Calculated properties

We ran RPBE on gold and found that its conventional cell volume (4 atoms) is 73.86 Å³.
When PPdSc (F-43m) is calculated with r²SCAN, the conventional cell volume is 212.7 Å³ and the number of atoms in the cell is 12.
We ran r²SCAN on Ir2S3 (Pbcn) and found that its conventional cell volume (Z = 4) is 316.0 Å³.
We ran r²SCAN on Li4Ba2As3P (Amm2) and found that its conventional cell volume is 435.2 Å³, its number of formula units Z is 2 and its volume per atom is 21.76 Å³.
When gallium suboxide (P6_3mc) is calculated with r²SCAN, the conventional cell volume (Z = 2) is 98.93 Å³.
We ran PET-OMAD-S+D3(BJ) (machine-learned potential) on cubic mercury telluride (F-43m) and found that its conventional cell volume (8 atoms) is 266.9 Å³.
We ran r2SCAN+D3(BJ)+SOC on PtS9SeSn4 (Cm) and found that its conventional cell volume is 678.8 Å³, its number of atoms in the cell is 30 and its volume per atom is 22.63 Å³.
When Bi2PbTe4 (R-3m) is calculated with HSE06+D3, the conventional cell volume (hexagonal axes, 21 atoms) is 682.9 Å³.
When c-boron nitride is calculated with GGA-PBEsol, the conventional cell volume is 46.94 Å³, the number of atoms in the cell is 8 and the volume per atom is 5.867 Å³.
We ran PET-OMAD-S (machine-learned potential) on magnesium zirconate (R32) and found that its conventional cell volume (hexagonal axes, 30 atoms) is 370.2 Å³.
We ran r2SCAN+D4 on yttrium tritelluride (Cmcm) and found that its conventional cell volume is 483.0 Å³ and its number of formula units Z is 4.
We ran BEEF-vdW on cuprous oxide (Pn-3m) and found that its conventional cell volume is 82.58 Å³ and its number of formula units Z is 2.